First-principles data

r²SCAN gives Cd2Mg3S3Se2 [Imm2] a longest distance from Cd to its first shell of neighbours of 2.636 Å.